Computed values

Compound  Space group  Method  Result
orthorhombic W3NiB3  Cmcm  r2SCAN+rVV10  volume of the conventional unit cell 285.9 Å³; number of formula units Z 4
kesterite-type copper zinc tin selenide  -  PET-OMAD-S (machine-learned potential)  cell volume 362.1 Å³; number of formula units Z 2; volume per atom 22.63 Å³
rhombohedral Pb3SnTe4  R-3m  r2SCAN+rVV10  cell volume V (hexagonal axes, 24 atoms) 805.9 Å³
rhombohedral Co3NiSi4  R3  PBE  unit cell volume (hexagonal axes) 263.8 Å³; number of formula units Z 3; volume per atom 10.99 Å³
tetragonal Pb4MgS3Se2  I4mm  vdW-DF3-opt1  unit cell volume (20 atoms) 513.0 Å³
cubic Ir7Al  Fm-3m  r2SCAN  volume of the conventional unit cell (32 atoms) 451.5 Å³; volume per atom 14.11 Å³
hcp molybdenum  -  PBE+SOC  unit cell volume (2 atoms) 32.36 Å³; volume per atom 16.18 Å³
trigonal SnSi5C4Ge2  P3m1  GFN1-xTB (tight binding)  unit-cell volume 180.6 Å³; number of atoms in the cell 12
monoclinic Pb3ZrTi2O9  Cm  r2SCAN  unit cell volume (30 atoms) 404.1 Å³
tetragonal Fe5Rh4Pd  P4/mmm  r2SCAN  volume of the unit cell 135.0 Å³; number of atoms in the cell 10; volume per atom 13.50 Å³
trigonal HfSnVS6  P312  rev-vdW-DF2  unit cell volume (Z = 1) 187.7 Å³
hexagonal RuSnPb7  P-6  MACE-MPA-0 (machine-learned potential)  conventional cell volume (9 atoms) 257.6 Å³; volume per atom 28.62 Å³
monoclinic CaC2N2Se2  C2/c  HSE06  volume of the unit cell 542.6 Å³; number of atoms in the cell 28
rhombohedral K4InNp3S8  R-3m  r2SCAN+rVV10  conventional cell volume (hexagonal axes, Z = 3) 1265 Å³; volume per atom 26.36 Å³
L10 FePt  P4/mmm  PBEsol  volume of the unit cell (Z = 1) 26.79 Å³
trigonal In2Sb  P-3m1  r2SCAN+rVV10  volume of the conventional unit cell (3 atoms) 85.44 Å³; volume per atom 28.48 Å³